compound & symmetry & functional & remark & result \\
\hline
Sr₂TlN & Cmcm & r²SCAN+rVV10 & - & volume of the unit cell 411.0 Å³; number of formula units Z 4 \\
Au4Ga3Sn3 & P3m1 & r2SCAN & - & cell volume 215.1 Å³; number of formula units Z 1; volume per atom 21.51 Å³ \\
CuGaBr$_{4}$ & C2 & SevenNet-0 (machine-learned potential) & doubtful: it relaxed to a cell whose proportions differ from the given one's by over 8% & unit cell volume (Z = 2) 397.8 Å³ \\
InSe & I4/mmm & PBEsol & - & unit cell volume (8 atoms) 194.2 Å³; volume per atom 24.28 Å³ \\
Sr3Ni4Ir2As6 & Immm & r2SCAN & - & unit-cell volume (30 atoms) 573.0 Å³ \\
MnFe$_{6}$Ge$_{2}$ & P-3m1 & r2SCAN & - & conventional cell volume (Z = 1) 108.6 Å³ \\
In$_{4}$Al$_{2}$NAs$_{5}$ & P3m1 & r2SCAN & - & volume of the unit cell 290.6 Å³; number of formula units Z 1 \\
Ta$_{2}$CrRu & Fm-3m & TM & - & unit-cell volume 241.3 Å³; number of formula units Z 4 \\
NiTe$_{2}$ & Pnnm & r2SCAN & - & unit cell volume 136.6 Å³; number of atoms in the cell 6; volume per atom 22.77 Å³ \\
Tl$_{4}$UO$_{5}$ & I4/m & r2SCAN & - & cell volume V 393.4 Å³; number of formula units Z 2; volume per atom 19.67 Å³ \\
CaBeGe & F-43m & PET-OMat-S (machine-learned potential) & - & unit cell volume (Z = 4) 253.9 Å³ \\
LiNiO$_{2}$ & I4$_{1}$/amd & PBE & - & cell volume V (Z = 8) 275.6 Å³ \\
SrAl$_{2}$O$_{4}$ & Pnma & vdW-DF3-opt1 & - & volume of the conventional unit cell 285.3 Å³; number of atoms in the cell 28 \\
TlScF$_{6}$ & R-3 & PET-OMat-S (machine-learned potential) & - & conventional cell volume (hexagonal axes) 409.2 Å³; number of formula units Z 3 \\
ZrWMoN2 & Cc & SG4 & - & unit cell volume (Z = 4) 239.9 Å³ \\
KNbO3 & P4mm & PBEsol & - & volume of the unit cell 64.00 Å³; number of formula units Z 1 \\
CoNi$_{2}$Ga & P4/mmm & r²SCAN+rVV10 & - & unit-cell volume (Z = 1) 44.82 Å³; volume per atom 11.21 Å³ \\
RbCdAs3O6 & Ama2 & r2SCAN & - & conventional cell volume (44 atoms) 800.4 Å³ \\
Tl$_{2}$Sn$_{2}$S$_{5}$ & C2/c & PBE & - & volume of the unit cell (36 atoms) 1106 Å³ \\
CaSc9ZrO15(BO3) & P63/m & r2SCAN & - & cell volume V (60 atoms) 717.0 Å³ \\
Au$_{2}$PdIn & P3m1 & SevenNet-l3i5 (machine-learned potential) & - & cell volume 74.64 Å³; number of atoms in the cell 4 \\
Na$_{2}$AuTl & Pnma & r2SCAN & - & cell volume (16 atoms) 392.0 Å³ \\
Mg$_{5}$Y & P4/mmm & PBEsol & - & volume of the unit cell 142.6 Å³; number of atoms in the cell 6 \\
InGa$_{2}$BN$_{4}$ & P3m1 & PBEsol & - & conventional cell volume 87.64 Å³; number of atoms in the cell 8 \\
Hg$_{4}$SSe$_{2}$Te & P4/mmm & PBEsol & - & conventional cell volume 188.6 Å³; number of formula units Z 1; volume per atom 23.57 Å³ \\
SrCaIr$_{3}$Rh & R3m & r2SCAN & - & cell volume (hexagonal axes, 18 atoms) 332.3 Å³ \\
Sr$_{3}$DyRhO$_{6}$ & R-3c & r2SCAN & - & cell volume V (hexagonal axes, 66 atoms) 937.2 Å³ \\
β-NbPt$_{3}$ & - & r²SCAN-L & - & cell volume 255.4 Å³; number of atoms in the cell 16 \\
PbZn$_{2}$TiO$_{6}$ & R3 & r²SCAN+rVV10 & - & volume of the conventional unit cell (hexagonal axes, Z = 3) 334.2 Å³ \\
MgCN$_{2}$ & R-3m & r2SCAN & - & unit cell volume (hexagonal axes) 129.6 Å³; number of formula units Z 3 \\
CsCeF$_{5}$ & P2$_{1}$/c & r2SCAN & - & cell volume 969.4 Å³; number of formula units Z 8; volume per atom 17.31 Å³ \\
KGaH$_{2}$ & Cmcm & r2SCAN & - & unit cell volume 287.7 Å³; number of atoms in the cell 16 \\